Li₄Mg₂₄Zn₈Hf₃O₄₀ in P1 was studied in r²SCAN, where its volume of the conventional unit cell (79 atoms) equals 763.9 Å³. diamond cubic Si in Fd3̄m was studied in SevenNet-l3i5 (machine-learned potential), where its volume of the conventional unit cell equals 163.4 Å³, its number of atoms in the cell equals 8 and its volume per atom equals 20.42 Å³. Within r²SCAN, InGa₅Te₄ in Cm is found to have a cell volume of 518.1 Å³, a number of formula units Z of 2 and a volume per atom of 25.90 Å³. Within PET-OMat-S (machine-learned potential), Ta₂Ir₅Rh in Amm2 is found to have a conventional cell volume (16 atoms) of 240.8 Å³. Within r²SCAN, AuSi in Pnma is found to have a unit cell volume (8 atoms) of 150.7 Å³. TlAsP2S6 in P21 was studied in r²SCAN, where its unit cell volume equals 508.8 Å³ and its number of formula units Z equals 2. Within r²SCAN+rVV10, PtGa₂SiS₆ in Pmn2₁ is found to have a unit cell volume (Z = 2) of 438.2 Å³ and a volume per atom of 21.91 Å³. CaZn₃In in I4mm was studied in GGA-PBEsol, where its cell volume (10 atoms) equals 201.8 Å³. Within LDA, Mo in P6₃/mmc is found to have a cell volume of 30.83 Å³, a number of atoms in the cell of 2 and a volume per atom of 15.41 Å³. Within GGA-PBE, K₄PbO₄ in P1̄ is found to have a conventional cell volume of 393.8 Å³ and a number of atoms in the cell of 18. Within rev-vdW-DF2, ZrWC₂ in P6̄m2 is found to have a cell volume of 47.07 Å³ and a number of atoms in the cell of 4. Within GGA-PBEsol, Cs₂PtHgBr₆ in I4/mmm is found to have a unit-cell volume (Z = 2) of 664.8 Å³ and a volume per atom of 33.24 Å³.